Simulation summary

LDA gives Al5 Rh1 (space group P6̄2m) a unit-cell volume of 87.98 Å³ and a number of atoms in the cell of 6.
HSE predicts that Ag1 Cu1 Se4 Si1 Zn1 (space group I4̄) has a unit-cell volume of 366.2 Å³ and a number of formula units Z of 2.
rev-vdW-DF2 gives InAlO3 (space group Cmc21) a unit-cell volume of 248.3 Å³ and a number of atoms in the cell of 20.
r²SCAN gives Bi1 S3 Sc1 (space group Pnma) a unit-cell volume of 474.4 Å³ and a number of formula units Z of 4.
PBE+U predicts that Be1 F6 Gd1 K1 (space group P2₁/m) has a unit-cell volume (Z = 2) of 257.6 Å³.
SOGGA gives O6 Pb1 V2 (space group P3̄1m) a unit-cell volume (Z = 1) of 111.7 Å³.
r²SCAN gives W2Rh3Ir3 (space group Amm2) a unit-cell volume (16 atoms) of 227.8 Å³ and a volume per atom of 14.24 Å³.
PET-MAD-S 1.6 (machine-learned potential) gives Al2 As1 N1 (space group P4/mmm) a unit-cell volume (4 atoms) of 54.34 Å³.
GGA-PBEsol predicts that LiIr2Si (space group Fm-3m) has a unit-cell volume of 190.7 Å³ and a number of atoms in the cell of 16.
GGA-PBEsol predicts that MgAgN (space group Pnma) has a unit-cell volume (12 atoms) of 154.9 Å³.
PET-MAD-S 1.6 (machine-learned potential) predicts that ordered In₀.₅Al₀.₅P (space group Cm) has a unit-cell volume (24 atoms) of 551.4 Å³.
HSE predicts that Li3 O4 Rh1 (space group Cmmm) (remark: not the ground state) has a unit-cell volume of 139.9 Å³ and a number of atoms in the cell of 16.
r²SCAN gives Cs3RbAs4O8 (space group Pm) a unit-cell volume of 351.6 Å³, a number of formula units Z of 1 and a volume per atom of 21.98 Å³.
r²SCAN gives Mg1 Se2 (space group I4/mcm) a unit-cell volume (12 atoms) of 251.4 Å³.
HSE06+D3 gives NF3 (space group P213) a unit-cell volume of 269.9 Å³ and a number of atoms in the cell of 16.
r²SCAN predicts that Cl6 Pd1 Sr1 (space group R3̄m) has a unit-cell volume (hexagonal axes) of 647.9 Å³ and a number of atoms in the cell of 24.
SevenNet-0 (machine-learned potential) predicts that As4 Ge1 Hg2 Sn1 (space group I4̄) has a unit-cell volume of 455.5 Å³ and a number of atoms in the cell of 16.
LDA gives D022 ZrAl₃ (space group I4/mmm) a unit-cell volume of 134.1 Å³ and a number of atoms in the cell of 8.
PBE0 gives Sr2Co2O5 (space group Ima2) a unit-cell volume (Z = 4) of 479.5 Å³ and a volume per atom of 13.32 Å³.
r2SCANh gives Sr2In3GaO8 (space group R-3m) a unit-cell volume (hexagonal axes, 42 atoms) of 601.2 Å³.
HSE gives Co1 Ni1 Pt1 W1 (space group P1̄) a unit-cell volume of 50.62 Å³, a number of formula units Z of 1 and a volume per atom of 12.65 Å³.
r²SCAN predicts that Ag1 I3 V1 (space group R3̄) has a unit-cell volume (hexagonal axes, Z = 6) of 1004 Å³.
r2SCAN+rVV10 gives Ag1 Cl4 Sr1 (space group Pmmn) a unit-cell volume of 308.0 Å³, a number of formula units Z of 2 and a volume per atom of 25.67 Å³.
r²SCAN gives MgAl₂O₄ spinel a unit-cell volume (Z = 8) of 530.3 Å³.